Simulation summary

- HgGa$_{4}$As$_{4}$S (R3m, rhombohedral): DFT (r2SCAN) modulus of rigidity 40.2 GPa, E 101 GPa, negative ratio of transverse to axial strain 0.26, mass per unit volume 5.78 g/cm3, bulk modulus −V(∂P/∂V) 69.2 GPa, elastic anisotropy (universal index) 0.56
- KHgSb (potassium mercury antimonide) (P6$_{3}$/mmc, hexagonal): r2SCAN+rVV10 modulus of rigidity 17 GPa, E 41 GPa
- Ti5MnFe4 (P4/mmm): DFT (r2SCAN) modulus of rigidity 102 GPa, E 257 GPa, negative ratio of transverse to axial strain 0.26, mass per unit volume 6.73 g/cm3, bulk modulus −V(∂P/∂V) 176 GPa, elastic anisotropy (universal index) 0.37
- Li$_{4}$Cu(C$_{6}$H$_{4}$O$_{3}$N)$_{4}$(OH)·3H$_{2}$O (P1, triclinic): r2SCAN+D4 modulus of rigidity 8 GPa, E 22 GPa
- Pr$_{2}$Fe$_{2}$Si$_{2}$C (C2/m, monoclinic): DFT (r2SCAN) modulus of rigidity 60 GPa, E 146 GPa
- AlF$_{3}$ (aluminum fluoride) (P6$_{3}$22, hexagonal): DFT (r2SCAN) modulus of rigidity 83 GPa, E 196 GPa
- Sc2Co3Rh (P63/mmc): DFT (r2SCAN) modulus of rigidity 52.5 GPa, E 141 GPa, negative ratio of transverse to axial strain 0.34, mass per unit volume 7.13 g/cm3, bulk modulus −V(∂P/∂V) 147 GPa, elastic anisotropy (universal index) 0.27
- perovskite CaRhO$_{3}$: DFT (r2SCAN) modulus of rigidity 76.0 GPa, E 201 GPa, negative ratio of transverse to axial strain 0.32, mass per unit volume 5.63 g/cm3, bulk modulus −V(∂P/∂V) 184 GPa, elastic anisotropy (universal index) 0.33
- Ba$_{3}$B$_{2}$Se$_{6}$ (C2/m, monoclinic): r2SCAN+rVV10 modulus of rigidity 10.6 GPa, E 28.4 GPa, negative ratio of transverse to axial strain 0.34, mass per unit volume 4.63 g/cm3, bulk modulus −V(∂P/∂V) 28.4 GPa, elastic anisotropy (universal index) 3.4
- Mg3PtAl3Sn2 (P-62m): DFT (r2SCAN) modulus of rigidity 36.4 GPa, E 93.4 GPa, negative ratio of transverse to axial strain 0.28, mass per unit volume 5.43 g/cm3, bulk modulus −V(∂P/∂V) 72.1 GPa, elastic anisotropy (universal index) 0.04
- ScAlCO (R-3m, rhombohedral): r2SCAN+rVV10 modulus of rigidity 131 GPa, E 318 GPa
- LiLa$_{3}$Y$_{3}$Al$_{3}$Se$_{14}$ (P1, triclinic): r2SCAN+rVV10 modulus of rigidity 27 GPa, E 70 GPa